{"formula": "P-3m1 HfTe2(0001)/Cmcm TiSi2(021) junction", "xc": "r2SCAN+rVV10", "work of separation [J/m²]": 0.37, "shortest distance across [Å]": 2.93, "contact potential [eV]": -0.07}
{"formula": "I41/amd YSi2(103)/I41/amd TbPO4(110) junction", "xc": "r2SCAN+rVV10", "remark": "this method failed a lab check: work of separation", "work of separation [J/m²]": 0.67}
{"formula": "P63/mmc GaS(0001)/P63/mmc Sc2O2S(0001) junction", "xc": "r2SCAN+rVV10", "work of separation [J/m²]": 0.426, "shortest distance across [Å]": 3.09, "interface dipole [eV]": -0.706}
{"formula": "P6/mmm LaGa2(0001)/Fm-3m ThO2(111) junction", "xc": "r2SCAN+rVV10", "remark": "this method failed a lab check: work of separation", "work of separation [J/m²]": 0.771}
{"formula": "R-3m Bi4Se3(0001)/Fm-3m ThGe(100) junction", "xc": "r2SCAN+rVV10", "work of separation [J/m²]": 0.901, "shortest distance across [Å]": 2.42, "contact potential [eV]": 0.968}
{"formula": "I41/amd Mo2N(001)/Fm-3m Ir(100) junction", "xc": "r2SCAN+rVV10", "work of separation [J/m²]": 4.78, "shortest distance across [Å]": 2.14, "contact potential [eV]": -2.05}
{"formula": "I-42d ZnGeAs2(110)/Pm-3m CsCl(110) junction", "xc": "r2SCAN+rVV10", "work of separation [J/m²]": 0.260, "shortest distance across [Å]": 3.67, "interface dipole [eV]": 0.470}
{"formula": "F-43m GaSb(110) on C2/m SrBi2O4(100)", "xc": "r2SCAN+rVV10", "work of separation [J/m²]": 0.368, "shortest distance across [Å]": 1.97, "interface dipole [eV]": 2.04}
{"formula": "Cmce P(010) on I4/mmm CaO2(001), fit 2", "xc": "r2SCAN+rVV10", "work of separation [J/m²]": 0.864, "shortest distance across [Å]": 1.50, "interface dipole [eV]": -0.361}
{"formula": "C2/c LaNbO4(010)/P-4m2 Ga2AsP(100) [zincblende (110)] junction", "xc": "r2SCAN+rVV10", "work of separation [J/m²]": 0.63, "shortest distance across [Å]": 2.01, "interface dipole [eV]": -1.06}
{"formula": "I-42m Cu2HgGeS4(110)/R-3m RbErS2(10-11) junction", "xc": "r2SCAN+rVV10", "work of separation [J/m²]": 0.627, "shortest distance across [Å]": 2.16, "interface dipole [eV]": 2.05}
{"formula": "Pmc21 AlInN2(110) [wurtzite (10-10)] on I4/mmm Bi2O2Te(112)", "xc": "r2SCAN+rVV10", "work of separation [J/m²]": 1.50, "shortest distance across [Å]": 1.86, "interface dipole [eV]": 0.16}
{"formula": "F-43m SiGe(110)/Cm ScAl3N4(010) [wurtzite (11-20)] junction", "xc": "r2SCAN+rVV10", "work of separation [J/m²]": 1.81, "shortest distance across [Å]": 1.77, "interface dipole [eV]": 1.94}
{"formula": "Pm-3m NdHg(100)/P4/nmm SnO(001) junction", "xc": "r2SCAN+rVV10", "remark": "this method failed a lab check: work of separation", "work of separation [J/m²]": 1.06}
{"formula": "Fm-3m MgO(100) on R-3m KHoS2(0001), fit 2", "xc": "r2SCAN+rVV10", "work of separation [J/m²]": 0.160, "shortest distance across [Å]": 3.58, "interface dipole [eV]": 0.0945}
{"formula": "Pm-3m HoRh(100) on Pnma Ba3GeO(010)", "xc": "r2SCAN+rVV10", "remark": "this method failed a lab check: work of separation", "work of separation [J/m²]": 1.56}
{"formula": "NiAl(110) coating on Y-terminated YB2(11−21) (aluminium diboride structure)", "xc": "r2SCAN+rVV10", "work of separation [J/m²]": 1.61, "work of adhesion (at most twice the metal's surface energy) [J/m²]": 1.61, "contact angle [degrees]": 101, "spacing [Å]": 2.37}
{"formula": "Sn(100) on TiO2(101) (rutile structure)", "xc": "r2SCAN+rVV10", "remark": "this method failed a lab check: a work of adhesion's change between two substrates", "work of separation [J/m²]": 0.49, "work of adhesion (at most twice the metal's surface energy) [J/m²]": 0.49, "contact angle [degrees]": 100}
{"formula": "Pnma SrY2O4(001)/F-43m BeSe(100) junction", "xc": "r2SCAN+rVV10", "work of separation [J/m²]": 0.301, "shortest distance across [Å]": 2.97, "interface dipole [eV]": 0.0503}
{"formula": "I-42d AgGaSe2(103)/I-42d AgGaS2(103) junction", "xc": "r2SCAN+rVV10", "work of separation [J/m²]": 1.37, "shortest distance across [Å]": 2.29, "interface dipole [eV]": -0.62}
{"formula": "P-3m1 HfSe2(0001) on Fd-3m Si(100), fit 3", "xc": "r2SCAN+rVV10", "work of separation [J/m²]": 0.365, "shortest distance across [Å]": 2.53, "interface dipole [eV]": 0.158}
{"formula": "Cm InGa3N4(010) [wurtzite (11-20)]/Pna21 CdP2(100) junction", "xc": "r2SCAN+rVV10", "work of separation [J/m²]": 1.12, "shortest distance across [Å]": 2.26, "interface dipole [eV]": 0.403}
{"formula": "Im-3m Ta(110) on R-3c Al2O3(01-12), fit 4", "xc": "r2SCAN+rVV10", "remark": "this method failed a lab check: work of separation", "work of separation [J/m²]": 2.21}
{"formula": "Fm-3m Ag(111) on P-3m1 Nd2O3(0001)", "xc": "r2SCAN+rVV10", "remark": "this method failed a lab check: work of separation", "work of separation [J/m²]": 0.733}
{"formula": "P63/mmc C(0001)/P212121 GeF2(011) junction", "xc": "r2SCAN+rVV10", "remark": "this method failed a lab check: work of separation", "work of separation [J/m²]": 0.272}
{"formula": "P63/mmc C(0001) on Cmcm V2B3(111)", "xc": "r2SCAN+rVV10", "work of separation [J/m²]": 0.45, "shortest distance across [Å]": 2.49, "contact potential [eV]": -0.56}
{"formula": "P4/nmm ThOS(001) on Fd-3m Si(110), fit 4", "xc": "r2SCAN+rVV10", "work of separation [J/m²]": 1.03, "shortest distance across [Å]": 2.26}
{"formula": "R-3 MgPdF6(01-12) on P63mc AlN(11-20)", "xc": "r2SCAN+rVV10", "work of separation [J/m²]": 2.05, "shortest distance across [Å]": 1.72, "interface dipole [eV]": 2.25}
{"formula": "I4/mcm Pt3Ge(112)/P21/c Pb2O3(100) junction", "xc": "r2SCAN+rVV10", "remark": "this method failed a lab check: work of separation", "work of separation [J/m²]": 1.40}
{"formula": "Cmcm La3TaO7(110)/R-3m YOF(0001) junction", "xc": "r2SCAN+rVV10", "work of separation [J/m²]": 0.80, "shortest distance across [Å]": 2.19, "interface dipole [eV]": -0.50}
{"formula": "P-3m1 Li2CeN2(0001) on R-3m GeSb2Te4(0001)", "xc": "r2SCAN+rVV10", "work of separation [J/m²]": 0.418, "shortest distance across [Å]": 2.72, "interface dipole [eV]": -1.27}
{"formula": "R3m InSe(0001)/C2/c Y2SiO5(10-1) junction", "xc": "r2SCAN+rVV10", "work of separation [J/m²]": 0.29, "shortest distance across [Å]": 3.01, "interface dipole [eV]": -0.47}